At the r2SCAN+rVV10 level, SbTeSe glass (atomic ratio Sb:Te:Se = 36:38:26) (remark: a learned potential made the glass) shows a vibrational entropy at 300 K of 5.83 k_B per atom and a zero-point energy of 18.6 meV/atom.

According to r²SCAN, non-crystalline CoHfFe (atomic ratio Co:Hf:Fe = 70:18:12) (remark: a learned potential made the glass) has a vibrational entropy at 300 K of 3.93 k_B per atom and a zero-point energy of 32.7 meV/atom.

According to r2SCAN+rVV10, Al–Hf–Si–La–O–N glass (27.4 at.% Al, 5.1 at.% Hf, 3.5 at.% Si, 3.1 at.% La, 56.6 at.% O and 4.3 at.% N) (remark: a learned potential made the glass) has a vibrational entropy at 300 K of 1.82 k_B per atom and a zero-point energy of 86.4 meV/atom.

According to r2SCAN+rVV10, amorphous Sn76Zn24 oxide (remark: a learned potential made the glass) has a vibrational entropy at 300 K of 2.45 k_B per atom and a zero-point energy of 66.7 meV/atom.

At the r2SCAN+rVV10 level, amorphous Ti68Nb32 oxide (remark: a learned potential made the glass) shows a vibrational entropy at 300 K of 2.14 k_B per atom and a zero-point energy of 73.8 meV/atom.

At the r2SCAN+rVV10 level, amorphous Te-Sb-Si (32 at.% Sb and 7 at.% Si, balance Te) (remark: a learned potential made the glass) shows a vibrational entropy at 300 K of 5.83 k_B per atom and a zero-point energy of 19.7 meV/atom.

At the r2SCAN+rVV10 level, Al–B–O–N glass (31.7 at.% Al, 12.3 at.% B, 35.8 at.% O and 20.1 at.% N) (remark: a learned potential made the glass) shows a vibrational entropy at 300 K of 1.42 k_B per atom and a zero-point energy of 104 meV/atom.

At the r2SCAN+rVV10 level, In21.4Sn15.5O63.1 glass (remark: a learned potential made the glass) shows a vibrational entropy at 300 K of 2.55 k_B per atom and a zero-point energy of 64.0 meV/atom.